Calculated properties

Calculations on Ti3Co4In (P4/mmm) with DFT-r2SCAN yield a Ti 3d orbital occupancy per atom of 2.9, a Ti 3d-band center vs. E_F (occupied states) of -2.27 eV, a Co 3d orbital occupancy per atom of 7.8, a Co 3d-band center vs. E_F (occupied states) of -2.30 eV, an In 5s orbital occupancy per atom of 1.2 and an In 5s-band center vs. E_F (occupied states) of -6.88 eV.
Calculations on CdGeO₅Sn (C2/c) with DFT-r2SCAN yield a formation enthalpy of -1.73 eV/atom.
Calculations on C₂₂H₁₆N₂O₁₄ (P1̄) with r2SCAN+rVV10 yield an elastic stiffness constant C24 of 3.2 GPa, an elastic stiffness constant C25 of 0.6 GPa, an elastic stiffness constant C26 of -7.5 GPa, an elastic stiffness constant C34 of 13.9 GPa, an elastic stiffness constant C35 of 4.8 GPa and an elastic stiffness constant C36 of -4.3 GPa.
With r2SCAN with HSE06 band edges, we obtain for C substituting for P (C_P) in tetragonal P₂Zn (site 8b at 0.01 0.02 0.37) an E_ZPL (electron capture, initial charge 0) of 1.61 eV, a reorganisation energy λ for electron capture by a centre of charge 0 of 0.16 eV, an average phonon energy for electron capture in charge state 0 of 49 meV, a HR factor S, lower limit (e⁻ capture, charge state 0) of 3.2, a classical energy barrier to non-radiative electron capture by the defect in charge state 0 of 3.40 eV and an emission peak energy for radiative electron capture in charge state 0 of 1.45 eV.
Calculations on C1b MnNiSb with DFT-r2SCAN yield a Re ε_r at 633 nm wavelength of 7.9 and an imaginary relative permittivity (2nk) at 633 nm of 9.8.
With r2SCAN+rVV10 with HSE06 band edges, we obtain for a cubic ZnS(111)B/trigonal La₂O₃(0001) heterostructure, lattice match 2 a valence-band edge of ZnS above that of La₂O₃ of 0.369 eV and a conduction-band edge of ZnS above that of La₂O₃ of -1.50 eV.
Calculations on a-Ge–Si–As–Se (28 at.% Ge, 24 at.% Si, 8 at.% As and 40 at.% Se) with r2SCAN+rVV10 (remark: a learned potential made the glass) yield a specific mass of 4.15 g/cm^3.
Calculations on B₂MoO₉Pr₂ (P1̄) with DFT-HSE06 (remark: 4f levels left out) yield a calculated electronic band gap of 5.00 eV.
With MACE-MPA-0+D3(BJ) (machine-learned potential), we obtain for AlSbSe₃ (C2/m) a compression modulus of 25 GPa.
Calculations on a C-on-Si antisite (C_Si) in CHo₂N₆Si₄ (P2₁/c) (site 4e at 0.5 0.52 0.25) with r2SCAN with HSE06 band edges (remark: 4f levels left out) yield a trap level E_t − E_v (+2/0) of 0.92 eV, a trap depth E_c − E_t (+2/0) of 3.51 eV, a trap level E_t − E_v (0/-2) of 3.81 eV and a trap depth E_c − E_t (0/-2) of 0.61 eV.
Calculations on Au₂Eu (Imma) with DFT-r2SCAN yield an electric field gradient V_zz at Eu of 3.03 ×10²¹ V/m², a Eu quadrupolar asymmetry parameter η_Q of 0.67, a Eu NQCC (absolute value) of 66.2 MHz and a highest nuclear quadrupole resonance frequency of europium of 18.5 MHz.
With r2SCAN+rVV10 shifted to the HSE06 gap, we obtain for Br₄S₂Tl₂U (C2/m) a calculated onset–gap separation (E_onset − E_gap) of 0.27 eV, a lowest photon energy with direct absorption coefficient α_dir ≥ 10 μm⁻¹ of 2.86 eV, an absorption coefficient at 589 nm from direct transitions of 0.00 per μm and an ideal solar cell efficiency for a 0.5 μm thick absorber with direct absorption only of 8.5 %.
With r2SCAN+rVV10, we obtain for P3121 Te(10-10) on Pnnm RuAs2(101) a work of separation W_sep of 1.65 J m-2, a shortest interfacial contact distance of 2.63 Å and an interfacial dipole shift of -0.25 eV.
Calculations on the (213) surface of Co2NbSn (I4/mmm) with DFT-PBEsol yield a WF of 4.54 eV.
Calculations on Cd₄Se₅Sn (I4̄) (on the lattice of Cd4ZnSe5) with SCAN+rVV10 (remark: doubtful) yield a harmonic mean of the directional hole effective masses of 4.301 m_0.
Calculations on the 119Sn Mössbauer spectrum of TiCo2Sn2 (Pmmn) with DFT-r2SCAN yield an average isomer shift relative to CaSnO₃ or SnO₂ of 1.54 mm/s.